Calculated properties

| crystal | space group | functional | result |
|---|---|---|---|
| In2AlP2Sb | I-4m2 | PW91 | conventional cell volume (Z = 2) 329.8 Å³ |
| YAl2Si2 | P-3m1, no. 164 | GGA-PBEsol | conventional cell volume 98.09 Å³; number of formula units Z 1 |
| IrNi5Zn6 | Cmmm, no. 65 | r²SCAN | conventional cell volume 286.6 Å³; number of formula units Z 2; volume per atom 11.94 Å³ |
| Ta2TiCo9 | P-3m1, no. 164 | HSE | conventional cell volume (Z = 1) 136.3 Å³; volume per atom 11.36 Å³ |
| Nb4NiSi | P4/mcc | r²SCAN | conventional cell volume 191.4 Å³; number of atoms in the cell 12 |
| Cs4TlCl5 | I4, no. 79 | MACE-MPA-0 (machine-learned potential) | conventional cell volume (Z = 2) 846.5 Å³; volume per atom 42.32 Å³ |
| CsLuInF7 | Amm2, no. 38 | SOGGA | conventional cell volume (20 atoms) 325.7 Å³; volume per atom 16.28 Å³ |
| Au2CdGeTe4 | I-42m, no. 121 | PET-OMat-S (machine-learned potential) | conventional cell volume 523.4 Å³; number of formula units Z 2; volume per atom 32.72 Å³ |